DFT results

Within time-dependent LDA, tetragonal V3Tc2 (space group No. 123) is found to have a main EELS peak energy (TDDFT) of 25.4 eV.
Within time-dependent LDA, W2B7 (space group P-3m1) is found to have a main EELS peak energy (TDDFT) of 26.3 eV.
orthorhombic TaMoBC (space group No. 63) was studied in time-dependent LDA, where its main EELS peak energy (TDDFT) equals 26.0 eV.
CeP5 (space group P21/m) was studied in time-dependent LDA, where its main EELS peak energy (TDDFT) equals 17.8 eV.
rhombohedral Cr2Ir2C (space group No. 166) was studied in time-dependent r²SCAN, where its main EELS peak energy (TDDFT) equals 30.0 eV.
Within time-dependent LDA, tetragonal Cr3GaN (space group No. 115) is found to have a main EELS peak energy (TDDFT) of 20.4 eV.
Within time-dependent LDA, OsIrB2 (space group P-6m2) is found to have a main EELS peak energy (TDDFT) of 29.4 eV.
MgBe2Cl6 (space group C2) was studied in time-dependent LDA, where its main EELS peak energy (TDDFT) equals 20.8 eV.
tetragonal Rb2CrCl6 (space group No. 139) was studied in time-dependent LDA, where its main EELS peak energy (TDDFT) equals 23.2 eV.
Within time-dependent LDA, tetragonal OsIrBeB2 (space group No. 129) is found to have a main EELS peak energy (TDDFT) of 27.5 eV.
Ba4BiS5 (space group I4/m) was studied in time-dependent LDA, where its main EELS peak energy (TDDFT) equals 24.1 eV.
SrN2 (space group I4/mmm) was studied in time-dependent r²SCAN, where its main EELS peak energy (TDDFT) equals 30.8 eV.